Au5Er2F21 (space group P-1)
functional: r2SCAN
remark: 4f levels left out
computed band gap: 2.32 eV

Be2Cl6CsK (space group C2/c)
functional: r²SCAN+rVV10
field gradient Vzz (Cs): -1.23 ×10²¹ V/m²
field gradient's asymmetry (Cs): 0.57
quadrupole coupling size (Cs): 0.102 MHz
highest NQR line (Cs): 0.021 MHz
field gradient Vzz (K): 0.48 ×10²¹ V/m²
field gradient's asymmetry (K): 0.42

Mg3NiAl3Ge2 (space group P-62m)
functional: r2SCAN
states at the Fermi level: 0.17 per eV per atom

NbSbSe4 (space group P2/c)
functional: r²SCAN+rVV10
volume: 25.7 Å³/atom

BeZn2Te3 (space group Imm2), (100) surface, 10.4 Å film
functional: MS0
surface electron affinity: 3.20 eV

Cu6Se8SnW (space group F-43m), Vac_Sn, under the most favorable growth conditions for the defect
functional: r²SCAN with HSE06 band edges
formation energy with Fermi level at valence band top (charge +2): 0.87 eV
formation energy with Fermi level at valence band top (charge +1): 1.41 eV
formation energy with Fermi level at valence band top (charge -1): 3.18 eV
formation energy with Fermi level at valence band top (charge -2): 3.64 eV
formation energy with Fermi level at valence band top (charge -3): 5.39 eV

La6CoRh2Pt (space group R3)
functional: r2SCAN
bulk modulus: 45 GPa

Rb2BeI4 (space group P21/m)
functional: r²SCAN+rVV10
energy above hull: 0.0 meV/atom
cohesive energy: 2.92 eV/atom
density: 4.09 g/cm³
formation energy with spin-orbit coupling: -1.279 eV/atom